DFT results

[DFT-r2SCAN] Ti3TaSn2 (space group Cmmm): magnetic moment per atom = 0.14 μ_B/atom
[DD-RSH-CAM] BaO₄Y₂ (space group Pnma, #62), hydrogen interstitial (Hᵢ): (+1/-1) level relative to the valence band maximum = 4.80 eV, (+1/-1) level's depth below the conduction band minimum = 1.37 eV